[PET-MAD-S 1.6+D3(BJ) (machine-learned potential)] Nb2PtS10Sn2 (Cm), freestanding sheet, number of layers: 1: energy of cleavage = 0.4 J/m2
[r2SCAN+rVV10] MnSeTe (P3m1), freestanding sheet, number of layers: 1: energy of cleavage = 0.4 J/m2
[rev-vdW-DF2] GeTe (P212121), sheet, 1 layer: energy of cleavage = 0.3 J/m2
[r2SCAN+rVV10] CrPd2O6 (C2/m), sheet, 1 layer: energy of cleavage = 0.4 J/m2
[r2SCAN+rVV10] GaHgITe (P3m1), freestanding sheet, 3 ML: energy of cleavage = 0.3 J/m2